DFT results

With r2SCAN+rVV10, we obtain for CuTe2Se2 (space group C2/c) a reflectance (450 nm) of 53 %, a reflectance (550 nm) of 50 %, a reflectance (633 nm) of 50 % and a reflectance (650 nm) of 50 %.
Calculations on Cu2 Pt1 Sr1 (space group R3m, no. 160) with DFT-r2SCAN yield a reflectance (450 nm) of 46 %, a reflectance (550 nm) of 48 %, a reflectance (633 nm) of 46 % and a reflectance (650 nm) of 47 %.
Calculations on La2 Rh1 Zn1 (space group P21/m, no. 11) with DFT-r2SCAN yield a reflectance (450 nm) of 50 %, a reflectance (550 nm) of 49 %, a reflectance (633 nm) of 54 % and a reflectance (650 nm) of 55 %.
With DFT-r2SCAN, we obtain for Ag9 Mg2 Zn1 (space group P4/mmm, no. 123) a reflectance (450 nm) of 51 %, a reflectance (550 nm) of 89 %, a reflectance (633 nm) of 95 % and a reflectance (650 nm) of 95 %.
With DFT-r2SCAN, we obtain for Ca2 Ir1 Ni3 Sb4 (space group P-4m2, no. 115) a reflectance (450 nm) of 40 %, a reflectance (550 nm) of 42 %, a reflectance (633 nm) of 49 % and a reflectance (650 nm) of 51 %.
With DFT-r2SCAN, we obtain for Cu2 Ge1 Ta1 (space group P4/mmm, no. 123) a reflectance (450 nm) of 46 %, a reflectance (550 nm) of 47 %, a reflectance (633 nm) of 45 % and a reflectance (650 nm) of 45 %.
Calculations on Au2 Rh1 Zn8 (space group C2/m, no. 12) with DFT-r2SCAN yield a reflectance (450 nm) of 56 %, a reflectance (550 nm) of 72 %, a reflectance (633 nm) of 74 % and a reflectance (650 nm) of 75 %.
Calculations on Al1 Sr1 Zn1 (space group P-6m2, no. 187) with DFT-r2SCAN yield a reflectance (450 nm) of 29 %, a reflectance (550 nm) of 53 %, a reflectance (633 nm) of 68 % and a reflectance (650 nm) of 71 %.